Calculated properties

[r²SCAN] Sc4IrGe8 in Pmm2: NN Ir–Ge separation = 2.37 Å, first-neighbor distance r(Ge–Ge) = 2.52 Å, NN Sc–Ge separation = 2.79 Å